[r2SCAN+rVV10] CoNi2Pt2 in C2/m: cell volume = 125.8 Å³, number of formula units Z = 2
[PET-OMat-S (machine-learned potential)] cubic perovskite CsGeI3: cell volume = 217.6 Å³, number of formula units Z = 1, volume per atom = 43.51 Å³
[r²SCAN] Ca5CrN5 in C2/m: cell volume (44 atoms) = 792.9 Å³, volume per atom = 18.02 Å³
[r²SCAN] Sc4Pd3Si5 in Pm: cell volume (Z = 1) = 196.4 Å³
[EAM (force field)] Ag in Fm-3m: cell volume (4 atoms) = 68.41 Å³, volume per atom = 17.10 Å³
[optB88-vdW] La4P3Te in Pm-3m: cell volume = 236.6 Å³, number of atoms in the cell = 8
[r²SCAN] Li2AcAlS4 in I-42m: cell volume (16 atoms) = 336.0 Å³
[r2SCAN+rVV10] Pb5Te7 in C2/m: cell volume (24 atoms) = 832.1 Å³